Calculated properties

Crystal  Space group  Method  Result
Hf₃AlN  Cmcm, #63  GGA-PBEsol  unit cell volume (Z = 4) 326.3 Å³; volume per atom 16.32 Å³
HfTa2C3  Immm  GGA-PBEsol  unit cell volume 135.8 Å³; number of formula units Z 2; volume per atom 11.32 Å³
TiNbN₂  P4/mmm, #123  GGA-PBE  unit cell volume 40.97 Å³; number of formula units Z 1
YHf2N3  P-3m1  PET-OMat-S (machine-learned potential)  unit cell volume 74.94 Å³; number of atoms in the cell 6; volume per atom 12.49 Å³
Mg₂AsH  R3̄m, #166  r²SCAN  unit cell volume (hexagonal axes, Z = 3) 187.4 Å³
BaMnO3  P63mc  AM05  unit cell volume 132.2 Å³; number of atoms in the cell 10; volume per atom 13.22 Å³
K₂Sn₂S₅  C2/c, #15  B3LYP  unit cell volume 1036 Å³; number of atoms in the cell 36; volume per atom 28.78 Å³
Ti2Ga  P63/mmc  rMS-RPBEl  unit cell volume (6 atoms) 97.38 Å³
Bi₂HgSe₄  C2/m, #12  r2SCAN+rVV10  unit cell volume (28 atoms) 794.9 Å³; volume per atom 28.39 Å³
Hg₅STe₄  R3m, #160  GGA-PBEsol  unit cell volume (hexagonal axes) 977.6 Å³; number of formula units Z 3; volume per atom 32.59 Å³
B1 zinc monoxide  -  vdW-DF-cx  unit cell volume 78.59 Å³; number of formula units Z 4
ZrSi₂N₄  Pm, #6  PET-OMAD-S (machine-learned potential)  unit cell volume 169.4 Å³; number of atoms in the cell 14; volume per atom 12.10 Å³